{"compound": "(0001) PbSb2O6-type calcium metaantimonate surface", "method": "r²SCAN", "VBM depth below vacuum [eV]": 5.68}
{"compound": "triclinic HfZr3O8", "space_group": "P1", "system": "holes", "method": "HSE06 with spin–orbit coupling", "absolute Seebeck coefficient S(T = 600 K) at doping level N = 1e+18 cm⁻³ [μV/K]": 752, "absolute Seebeck coefficient S(T = 600 K) at doping level N = 1e+19 cm⁻³ [μV/K]": 554, "absolute Seebeck coefficient S(T = 600 K) at doping level N = 1e+20 cm⁻³ [μV/K]": 360, "absolute Seebeck coefficient S(T = 600 K) at doping level N = 1e+21 cm⁻³ [μV/K]": 189}
{"compound": "pyroxene-type BiGaO3 (001)/rhombohedral Al2O3 (11-23) interface, lattice match 2", "method": "r2SCAN+rVV10 with HSE06 band edges", "E_v(BiGaO3) - E_v(Al2O3) [eV]": 1.25, "E_c(BiGaO3) - E_c(Al2O3) [eV]": -4.01}
{"compound": "triclinic CoMnP2O7", "space_group": "P1", "method": "r2SCAN+U and HSE06", "maximum squared thickness-shear coupling factor [%]": 10.1, "maximum effective transverse piezoelectric coefficient e_31,f [C m⁻²]": 1.26, "maximum energy harvesting figure of merit [GPa]": 14.2}
{"compound": "CdIn4As4Se", "space_group": "R3m", "system": "holes", "method": "r2SCAN with spin–orbit coupling", "remark": "The undoped crystal's own electrons and holes change the coefficient by 10 μV/K or more up to 10¹⁸ per cm³ at 300 K, up to 10¹⁹ at 600 K and up to 10²⁰ at 900 K, and the second set's often at heavier doping and lower temperature too. Those values, of which some even have their sign reversed, hang on the gap, and on giving electrons and holes the same relaxation time. r2SCAN usually makes a gap too narrow. HSE06 gives these bands a gap of 0.35 eV", "absolute Seebeck coefficient S(T = 300 K) at doping level N = 1e+18 cm⁻³ [μV/K]": 144, "absolute Seebeck coefficient S(T = 300 K) at doping level N = 1e+20 cm⁻³ [μV/K]": 70, "absolute Seebeck coefficient S(T = 300 K) at doping level N = 1e+21 cm⁻³ [μV/K]": 39}
{"compound": "V2CoRh3", "space_group": "Cmmm", "method": "r²SCAN", "spectral reflectance R(λ) at 450 nm [%]": 68, "spectral reflectance R(λ) at 550 nm [%]": 68, "spectral reflectance R(λ) at 633 nm [%]": 68, "spectral reflectance R(λ) at 650 nm [%]": 68}
{"compound": "tetragonal SrCuPS4", "space_group": "I-4", "method": "r2SCAN and r2SCAN+rVV10", "remark": "signs depend on the cell's orientation", "r51 Pockels coefficient [pm/V]": 8.30, "r13 Pockels coefficient [pm/V]": 6.43, "r41 Pockels coefficient [pm/V]": 6.02, "r63 Pockels coefficient [pm/V]": 2.37}
{"compound": "trigonal Fe4CoNi", "space_group": "P-3m1", "method": "r²SCAN", "shear modulus of elasticity [GPa]": 88, "Young's modulus (Y) [GPa]": 229}
{"compound": "YBO3", "space_group": "R-3c", "method": "PBEsol", "S-wave velocity of the polycrystalline material [km s⁻¹]": 3.699, "Θ_D (elastic) [K]": 543.1}
{"compound": "cubic ZrNH", "space_group": "F-43m", "method": "HSE06", "frequency of the lowest Γ-point optical mode (negative values denote imaginary frequencies) [cm⁻¹]": 363.9}
{"compound": "orthorhombic manganese orthovanadate", "space_group": "Cmce", "system": "600 K", "method": "r2SCAN+U", "lattice thermal conductivity κ_L of an individual 100 nm crystallite along the a axis [W/(m K)]": 2.0, "grain-interior phonon thermal conductivity parallel to b at 100 nm grain size [W/(m K)]": 1.7, "lattice contribution to the thermal conductivity along c within one grain of size 100 nm [W/(m K)]": 2.0}
{"compound": "tetragonal In2GeS", "space_group": "I-42d", "method": "r²SCAN", "shear modulus of elasticity [GPa]": 23, "Young's modulus (Y) [GPa]": 60}
{"compound": "monoclinic HfO2", "space_group": "P21/c", "system": "Ca on Hf's site next to Ti on Hf's site", "method": "HSE06", "transition level ε(2-/3-) measured from the VBM [eV]": 4.39, "transition level ε(2-/3-) measured down from the CBM [eV]": 1.29}
{"compound": "monoclinic Al5TaN6", "space_group": "C2/m", "method": "r²SCAN", "formation enthalpy [eV atom⁻¹]": -1.13}
{"compound": "monoclinic ZnSiAsP", "space_group": "Cc", "system": "arsenic vacancy (V_As)", "method": "r2SCAN with HSE06 band edges", "unpaired electron number in the q = +1 state": 0.00, "unpaired electron number in the q = 0 state": 1, "unpaired electron number in the q = -1 state": 0.00}
{"compound": "NaYZnCl6", "space_group": "P-31c", "method": "r2SCAN+rVV10", "m_h* (ab plane) [m₀]": 15, "hole effective mass along the c axis [m₀]": 3.0}